DFT results

Formula & Symmetry & Functional & Result \\
\hline
rubidium rhodizonate & C2/m, no. 12 & r²SCAN & electron Fröhlich coupling constant 6.10; mean longitudinal optical phonon energy 24 meV \\
terbium silver telluride TbAgTe2 & P-421m, no. 113 & r2SCAN+rVV10 and r2SCAN & electron Fröhlich coupling constant 0.750; electron polaron binding energy E_p 14 meV; polaron effective mass m*_p (electron) 0.41 m_0; hole polaron coupling constant (Froehlich alpha) 0.802; E_bind of the hole polaron 15 meV; polaron-renormalised hole mass 0.48 m_0 \\
Sr2YTaO6 & P21/c & r²SCAN & electron Fröhlich coupling constant 2.74; electron polaron binding energy E_p 198 meV; polaron effective mass m*_p (electron) 1.5 m_0; mean longitudinal optical phonon energy 70 meV \\
magnesium selenate & Cmcm, no. 63 & r²SCAN & electron Fröhlich coupling constant 2.17; electron polaron binding energy E_p 147 meV; polaron effective mass m*_p (electron) 0.80 m_0; hole polaron coupling constant (Froehlich alpha) 4.78; E_bind of the hole polaron 342 meV; mean longitudinal optical phonon energy 66 meV \\
strontium gallium telluride SrGa2Te4 & Cccm, no. 66 & r2SCAN+rVV10 and r2SCAN & electron Fröhlich coupling constant 0.518; electron polaron binding energy E_p 11 meV; polaron effective mass m*_p (electron) 0.25 m_0; mean longitudinal optical phonon energy 21 meV \\
alpha-zirconium oxide phosphate & C2/m, no. 12 & r²SCAN & electron Fröhlich coupling constant 4.08; electron polaron binding energy E_p 353 meV; hole polaron coupling constant (Froehlich alpha) 6.97; mean longitudinal optical phonon energy 81 meV \\
Ga2SnTe & I-42d & r2SCAN+rVV10 and r2SCAN & electron Fröhlich coupling constant 0.036; electron polaron binding energy E_p 0.72 meV; polaron effective mass m*_p (electron) 0.028 m_0; hole polaron coupling constant (Froehlich alpha) 0.103; E_bind of the hole polaron 2.1 meV; mean longitudinal optical phonon energy 20 meV \\
Ge2SSe & R3m, no. 160 & r2SCAN+rVV10 and r2SCAN & electron Fröhlich coupling constant 0.380; electron polaron binding energy E_p 12 meV; polaron effective mass m*_p (electron) 0.36 m_0; hole polaron coupling constant (Froehlich alpha) 0.578; E_bind of the hole polaron 18 meV; polaron-renormalised hole mass 0.58 m_0 \\
beta-V2O5 & P21/m & r2SCAN+rVV10 and r2SCAN & electron Fröhlich coupling constant 2.11; electron polaron binding energy E_p 169 meV; polaron effective mass m*_p (electron) 2.1 m_0; hole polaron coupling constant (Froehlich alpha) 2.97; E_bind of the hole polaron 248 meV; polaron-renormalised hole mass 5.8 m_0 \\
sodium calcium aluminum fluoride NaCaAlF6 & P321, no. 150 & r²SCAN & electron Fröhlich coupling constant 4.63; electron polaron binding energy E_p 248 meV; polaron effective mass m*_p (electron) 1.9 m_0; hole polaron coupling constant (Froehlich alpha) 41.4; mean longitudinal optical phonon energy 50 meV \\
sodium lithium antimonide NaLi2Sb & Fm-3m, no. 225 & r²SCAN & electron Fröhlich coupling constant 0.771; electron polaron binding energy E_p 21 meV; polaron effective mass m*_p (electron) 0.32 m_0; hole polaron coupling constant (Froehlich alpha) 1.00; E_bind of the hole polaron 28 meV; polaron-renormalised hole mass 0.54 m_0 \\
zincblende gallium arsenide & F-43m, no. 216 & r²SCAN & electron Fröhlich coupling constant 0.056; electron polaron binding energy E_p 2.0 meV; polaron effective mass m*_p (electron) 0.053 m_0; hole polaron coupling constant (Froehlich alpha) 0.147; E_bind of the hole polaron 5.2 meV; polaron-renormalised hole mass 0.40 m_0 \\
copper zirconium selenide Cu4ZrSe4 & I-42m, no. 121 & r²SCAN & electron Fröhlich coupling constant 0.222; electron polaron binding energy E_p 5.6 meV; polaron effective mass m*_p (electron) 0.48 m_0; hole polaron coupling constant (Froehlich alpha) 0.337; E_bind of the hole polaron 8.5 meV; polaron-renormalised hole mass 1.2 m_0 \\
FSe2 & P1, no. 1 & r2SCAN+rVV10 and r2SCAN & electron Fröhlich coupling constant 1.55; electron polaron binding energy E_p 36 meV; polaron effective mass m*_p (electron) 0.84 m_0; hole polaron coupling constant (Froehlich alpha) 1.30; E_bind of the hole polaron 31 meV; polaron-renormalised hole mass 0.49 m_0 \\
CaCuScSe2Te & Cmcm, no. 63 & r²SCAN & electron Fröhlich coupling constant 1.59; electron polaron binding energy E_p 46 meV; polaron effective mass m*_p (electron) 1.3 m_0; mean longitudinal optical phonon energy 29 meV \\
m-hafnium oxide & - & r²SCAN & electron Fröhlich coupling constant 2.79; electron polaron binding energy E_p 231 meV; polaron effective mass m*_p (electron) 3.0 m_0; hole polaron coupling constant (Froehlich alpha) 3.82; E_bind of the hole polaron 322 meV; polaron-renormalised hole mass 6.6 m_0 \\
pseudowollastonite (calcium metasilicate) & C2/c, no. 15 & r²SCAN & electron Fröhlich coupling constant 2.92; electron polaron binding energy E_p 174 meV; polaron effective mass m*_p (electron) 0.89 m_0; mean longitudinal optical phonon energy 57 meV \\
stannite CuGaSe4Zn2 & I-42m, no. 121 & r²SCAN & electron Fröhlich coupling constant 0.240; electron polaron binding energy E_p 7.2 meV; polaron effective mass m*_p (electron) 0.11 m_0; hole polaron coupling constant (Froehlich alpha) 0.559; E_bind of the hole polaron 17 meV; mean longitudinal optical phonon energy 30 meV \\
zincblende copper(I) bromide & - & r²SCAN & electron Fröhlich coupling constant 0.681; electron polaron binding energy E_p 13 meV; polaron effective mass m*_p (electron) 0.21 m_0; hole polaron coupling constant (Froehlich alpha) 1.71; E_bind of the hole polaron 34 meV; polaron-renormalised hole mass 1.9 m_0 \\
lanthanum zirconium fluoride LaZr3F15 & R3m, no. 160 & r²SCAN & electron Fröhlich coupling constant 23.7; hole polaron coupling constant (Froehlich alpha) 20.4; mean longitudinal optical phonon energy 48 meV \\
copper gallium iodide CuGaI4 & I-4, no. 82 & r2SCAN+rVV10 and r2SCAN & electron Fröhlich coupling constant 1.09; electron polaron binding energy E_p 20 meV; polaron effective mass m*_p (electron) 0.93 m_0; hole polaron coupling constant (Froehlich alpha) 1.46; E_bind of the hole polaron 27 meV; polaron-renormalised hole mass 1.8 m_0 \\
CsTmS2 & P63/mmc & r2SCAN+rVV10 and r2SCAN & electron Fröhlich coupling constant 1.76; electron polaron binding energy E_p 60 meV; polaron effective mass m*_p (electron) 0.67 m_0 \\
alpha-silver gallium oxide & - & r²SCAN & electron Fröhlich coupling constant 0.766; electron polaron binding energy E_p 49 meV; polaron effective mass m*_p (electron) 0.41 m_0; mean longitudinal optical phonon energy 64 meV \\
molybdenyl nitrate & P21/c, no. 14 & r2SCAN+rVV10 and r2SCAN & electron Fröhlich coupling constant 5.40; electron polaron binding energy E_p 312 meV; mean longitudinal optical phonon energy 53 meV \\